First-principles data

## intermetallic Co2Ir3 (space group R-3m, rhombohedral), (01-12) slab, terminated by a half-occupied layer of Ir over Co, Ir and Ir
r2SCAN meta-GGA results
local magnetic moment of the topmost Co atoms: 2.15 Bohr magnetons

## titanium sulfide (Ti2S3) (space group R-3, rhombohedral)
r2SCAN meta-GGA results
Ti–S nearest-neighbor distance: 2.45 Å

## silver manganese chloride (Ag2Mn3Cl8) (space group R-3m, rhombohedral)
r2SCAN+U results
energy above hull (E_hull): 10 meV/atom
density: 3.59 g/cm3

## manganese tin sulfide (MnSnS2) (space group R-3m, rhombohedral)
r2SCAN meta-GGA results
imaginary dielectric function ε_2 (interband only) at 3 eV: 7.1
imaginary dielectric function ε_2 (interband only) at 5 eV: 5.5

## Hf2Si/α-Ga2O3(0001)
r2SCAN meta-GGA results
interface energy per unit area: -4.03 J/m²

## lanthanum gadolinium nitride (LaGdN2) (space group R-3m, rhombohedral)
r2SCAN meta-GGA results
separation of the two highest valence bands in the VBM spin channel: 0.00 eV

## CsHO (space group Cmc2_1, orthorhombic), +3% isotropic strain within the (001) plane
MACE-MPA-0 (machine-learned potential) results
lowest zone-centre optic mode frequency (negative when imaginary): 45.69 cm⁻¹

## Zr6AsCl15 (space group Im-3m)
r2SCAN meta-GGA results
atomic volume: 25 Å3/atom

## iron cobalt germanide (Fe6CoGe) (space group R-3m, rhombohedral)
r2SCAN meta-GGA results
shear modulus: 70.0 GPa
elastic modulus (E): 185 GPa
lateral contraction ratio ν: 0.32
density: 8.20 g/cm3
bulk modulus: 169 GPa
universal elastic anisotropy index: 3.1

## intermetallic Pd14AgAu (space group Amm2, orthorhombic)
r2SCAN meta-GGA results
magnetization: 0.24 T
P(E_F): -68 %

## TaNbPdPt (space group P4mm)
r2SCAN meta-GGA results
ρλ product along the least favorable axis: 17.9 ×10⁻¹⁶ Ω m²

## monazite LaPO4
r2SCAN meta-GGA results
remark: of the electrons alone, at long wavelengths
refractive index n: 1.83
birefringence: 0.0591
experiment: refractive index = 1.785 (monazite, at 589 nm, least principal value)

## Ta2MnCo3 (space group R-3m)
r2SCAN meta-GGA results
N(E_F) including spin-orbit coupling: 1.09 per eV per atom
E_coh with spin-orbit coupling: 5.49 eV per atom

## Co4Cu3CsGe2O12 (space group P321, trigonal)
r2SCAN+U results
density: 5.53 g/cm3
decomposition energy (negative if stable): 4 meV/atom

## KNa2BN2 (space group I4/mmm), holes
r2SCAN with spin–orbit coupling results
Seebeck coefficient at 900 K and a carrier concentration of 1e+18 cm⁻³: 858 uV/K
Seebeck coefficient at 900 K and a carrier concentration of 1e+19 cm⁻³: 659 uV/K
Seebeck coefficient at 900 K and a carrier concentration of 1e+20 cm⁻³: 461 uV/K
Seebeck coefficient at 900 K and a carrier concentration of 1e+21 cm⁻³: 262 uV/K

## HgB12H12 (space group C2/c)
HSE06 hybrid DFT results
calculated bandgap energy: 3.6 eV

## sodium gold oxide (NaAuO2) (space group C2/m, monoclinic)
r2SCAN meta-GGA results
magnetization M: 0.0 μB/atom

## Nb2VSe6S3 (space group P21/m)
r2SCAN+D4 results
heat of formation: -0.8 eV per atom

## sodium gadolinium mercury fluoride (NaGdHgF6) (space group P3, trigonal)
r2SCAN meta-GGA results
energy above hull (E_hull): 0.0 meV/atom
E_coh: 4.38 eV per atom
density: 7.22 g/cm3
DFT+SOC formation energy: -3.172 eV per atom

## Sc2Te2.25Se0.75 (space group Fddd, orthorhombic), random solid solution
HSE06 hybrid DFT results
calculated bandgap energy: 0.7 eV

## NiAs-type BaO (space group P63/mmc), -2.4% biaxial strain in the (11-20) plane
WC results
atomic volume: 20 Å3/atom

## cesium zirconium selenide (Cs2ZrSe3) (space group Cmcm, orthorhombic), valence-band holes
HSE06 with spin–orbit coupling results
Seebeck coefficient at 600 K and a carrier concentration of 1e+18 cm⁻³: 647 uV/K
Seebeck coefficient at 600 K and a carrier concentration of 1e+19 cm⁻³: 449 uV/K
Seebeck coefficient at 600 K and a carrier concentration of 1e+20 cm⁻³: 254 uV/K
Seebeck coefficient at 600 K and a carrier concentration of 1e+21 cm⁻³: 81 uV/K

## Mn3Co2RhAs3 (space group Amm2)
r2SCAN with spin–orbit coupling results
spin-only saturation magnetization μ₀M_s: 0.91 T

## ordered Mg0.5Hg0.5S (space group P3m1, trigonal)
r2SCAN meta-GGA results
heat of formation: -0.9 eV per atom